r2SCAN meta-GGA predicts that Ir2AuSn4 in No. 166 has an interband ε2 (3 eV) of 13 and an interband ε2 (5 eV) of 8.4.
r2SCAN meta-GGA gives V5RhSi2 in No. 115 a resistivity at 300 K of 42.0 μΩ cm.
r²SCAN+U predicts that MnSnF6 in No. 148 has an electrons per atom (filled shells, F 2p) of 5.7 and a band centre from the valence band top (filled shells, F 2p) of -4.22 eV.
r2SCAN meta-GGA predicts that Ca4Ga3Ge in No. 25 has a bulk modulus of 43 GPa.
MN12-SX gives lithium niobate-type ZnGeO3 a mean electron effective mass of 0.21 electron masses.
r2SCAN meta-GGA gives Y2WO6 in No. 19 a cohesive energy with spin-orbit coupling of 6.94 eV/atom.
r2SCAN meta-GGA predicts that Ga substituting for Ti in Ti2Ag in I4/mmm (1 in 18) has a substitution energy of -0.53 eV.
r²SCAN+rVV10 gives NiGaS2Cl in No. 160 a bulk modulus of 44 GPa.
DFT (PBEsol) gives GdNbO4 in No. 141 (on the lattice of GdVO4) (remark: without LO-TO splitting) a highest zone-center phonon frequency of 958 cm⁻¹.
r²SCAN+SOC predicts that a (110)-oriented surface of MgRhPdZn in No. 216 (6.4 Å film) has a density of states within about 0.2 eV of the Fermi level of 0.381 states/eV per atom.
r2SCAN meta-GGA gives YScSe2 in Fd-3m a shear modulus of 38 GPa and a Young's modulus of 98 GPa.
DFT (PBEsol) gives a (001)-oriented surface of Sn2GeSi in No. 11 (14.0 Å film, hydrogen-capped) a surface electron affinity of 4.11 eV.
r2SCAN meta-GGA predicts that Mg3RhCu2 in No. 123 has an electrons per atom (filled shells, Rh 4d) of 8.9, a band centre from the Fermi level (filled shells, Rh 4d) of -2.05 eV, an electrons per atom (filled shells, Cu 3d) of 9.9 and a band centre from the Fermi level (filled shells, Cu 3d) of -3.13 eV.
r²SCAN+rVV10 predicts that Cs2NaRuCl6 in No. 164 has a quadrupole coupling size (Na) of 1.16 MHz, a highest NQR line (Na) of 0.581 MHz, a field gradient Vzz (Ru) of 17.4 ×10²¹ V/m², a field gradient's asymmetry (Ru) of 0.69, a quadrupole coupling size (Ru) of 194 MHz and a highest NQR line (Ru) of 53.9 MHz.
r²SCAN+rVV10 shifted to the HSE06 gap gives Cs2CaGeI6 in No. 123 a calculated onset above band gap of 0.03 eV, an onset of direct absorption at 10 per μm of 2.12 eV, a direct absorption at 589 nm of 9.8 per μm and an efficiency of an ideal solar cell 0.5 μm thick by direct absorption of 29.5 %.
r2SCAN meta-GGA predicts that BiGaCr2S6 in No. 11 (at 300 K) has a frequency below which heat is carried in 100 nm grains (50%) of 92 cm-1 and a frequency below which heat is carried in 100 nm grains (90%) of 173 cm-1.